First-principles data

[r²SCAN] Ag2ZnSiO4 [Pc]: lowest zone-center optical phonon frequency (negative if imaginary) = 39.94 cm^-1
[r²SCAN] KTaAs2 [I-42d], -0.8% biaxial strain in the (001) plane: lowest zone-center optical phonon frequency (negative if imaginary) = 22.40 cm^-1
[HSE12s] cubic perovskite BaMoO3 [Pm-3m, No. 221], -0.5% axial strain in the [001] direction: lowest zone-center optical phonon frequency (negative if imaginary) = 148.3 cm^-1
[r²SCAN] C3Ti2W2 [C2/m, No. 12]: lowest zone-center optical phonon frequency (negative if imaginary) = 135.4 cm^-1
[GGA-PBEsol] MgRhPdZn [F-43m]: lowest zone-center optical phonon frequency (negative if imaginary) = 161.0 cm^-1, electron-phonon coupling strength λ = 0.110, conduction-electron mean free path at 300 K = 32.99 nm
[GGA-PBEsol] CaLuNO [Pmma, No. 51]: lowest zone-center optical phonon frequency (negative if imaginary) = 58.92 cm^-1, mean electronic dielectric constant ε∞ = 5.230, mean long-wavelength refractive index = 2.287
[r²SCAN] ordered TiSnTe1.5S0.5Se2 [P1, No. 1], shear strain of +1.2% between the [010] and [001] directions: lowest zone-center optical phonon frequency (negative if imaginary) = 31.58 cm^-1
[MACE-MPA-0 (machine-learned potential)] Ba2HfOS3 [Immm, No. 71]: lowest zone-center optical phonon frequency (negative if imaginary) = -65.34 cm^-1
[HSE] Al3Ti4 [P6/mmm, No. 191], shear strain of +4.5% between the [1-100] and [0001] directions: lowest zone-center optical phonon frequency (negative if imaginary) = 149.0 cm^-1
[GGA-PBEsol] CoFeGaTi [F-43m, No. 216]: lowest zone-center optical phonon frequency (negative if imaginary) = 245.9 cm^-1
[PET-OMAD-S (machine-learned potential)] MoPtZr2 [Fm-3m, No. 225]: lowest zone-center optical phonon frequency (negative if imaginary) = 140.6 cm^-1
[vdW-DF2] S2V3 [I4/mmm, No. 139]: lowest zone-center optical phonon frequency (negative if imaginary) = 69.02 cm^-1
[r²SCAN] Ca6O8Sn [Fm-3m, No. 225], under an applied pressure of 4.5 GPa: lowest zone-center optical phonon frequency (negative if imaginary) = 136.6 cm^-1, orientation-averaged phonon thermal conductivity at 300 K = 12.49 W m-1 K-1, isotopically pure lattice thermal conductivity κ_pure at 300 K, averaged over x, y and z = 12.72 W m-1 K-1
[r²SCAN] CGaHfTa [P-3m1, No. 164]: lowest zone-center optical phonon frequency (negative if imaginary) = 58.77 cm^-1
[GGA-PBEsol] CuInZn [F-43m, No. 216], lattice fixed to that of PtZnIn: lowest zone-center optical phonon frequency (negative if imaginary) = 103.7 cm^-1, electron-phonon coupling strength λ = 0.480, conduction-electron mean free path at 300 K = 12.81 nm
[r²SCAN] AlInN2 [P-4m2], +3% uniaxial strain along [100], other dimensions held: lowest zone-center optical phonon frequency (negative if imaginary) = 209.2 cm^-1, mean electronic dielectric constant ε∞ = 5.826, mean long-wavelength refractive index = 2.414
[HSE] Mo4SnPN2 [P-6m2]: lowest zone-center optical phonon frequency (negative if imaginary) = 76.51 cm^-1
[rVV10] HgGaF4 [P-1]: lowest zone-center optical phonon frequency (negative if imaginary) = 30.34 cm^-1
[MACE-MPA-0 (machine-learned potential)] MoO4Zn [P2/c, No. 13], +3% axial strain in the [001] direction: lowest zone-center optical phonon frequency (negative if imaginary) = 72.94 cm^-1
[r²SCAN] AgF6Sn [P-1, No. 2], under biaxial strain of +1.5% in the (001) plane: lowest zone-center optical phonon frequency (negative if imaginary) = 81.90 cm^-1
[HSEsol] Al4AsS3 [I4/mmm, No. 139], +2.4% axial strain in the [001] direction: lowest zone-center optical phonon frequency (negative if imaginary) = -77.30 cm^-1
[GGA-PBEsol] BeZn4S5 [I-4m2]: lowest zone-center optical phonon frequency (negative if imaginary) = 71.18 cm^-1, mean electronic dielectric constant ε∞ = 5.952, mean long-wavelength refractive index = 2.440, Δn (ne − no) = 0.013
[GGA-PBEsol] Ga3GeMg6Si2 [C2, No. 5], under biaxial strain of -0.8% in the (001) plane: lowest zone-center optical phonon frequency (negative if imaginary) = 75.39 cm^-1
[r²SCAN] ZnPb3S3Se [R3m]: lowest zone-center optical phonon frequency (negative if imaginary) = -50.10 cm^-1
[HSE] CrSi2-type Ge2Nb: lowest zone-center optical phonon frequency (negative if imaginary) = 99.58 cm^-1
[r²SCAN] AsGa5N4 [Imm2, No. 44]: lowest zone-center optical phonon frequency (negative if imaginary) = 84.06 cm^-1
[HSE] Al5Zn [P-6m2, No. 187]: lowest zone-center optical phonon frequency (negative if imaginary) = 27.02 cm^-1
[GGA-PBEsol] CsRbTe [P4/nmm, No. 129], under biaxial strain of -3% in the (001) plane: lowest zone-center optical phonon frequency (negative if imaginary) = 40.34 cm^-1, mean electronic dielectric constant ε∞ = 3.647, mean long-wavelength refractive index = 1.910, Δn (ne − no) = 0.020
[GGA-PBEsol] CGeSi6 [R3m, No. 160], +1.6% axial strain in the [1-100] direction: lowest zone-center optical phonon frequency (negative if imaginary) = 82.52 cm^-1
[SG4] NaRhS2 [P-3m1, No. 164]: lowest zone-center optical phonon frequency (negative if imaginary) = 124.2 cm^-1
[r²SCAN+D3(BJ)] Cl3Si [R-3, No. 148], under an applied pressure of 4 GPa: lowest zone-center optical phonon frequency (negative if imaginary) = 59.18 cm^-1
[r²SCAN] ordered InP0.75Sb0.25 [Amm2, No. 38], (100) plane strained biaxially by +1.5%, remaining dimensions unchanged: lowest zone-center optical phonon frequency (negative if imaginary) = 40.55 cm^-1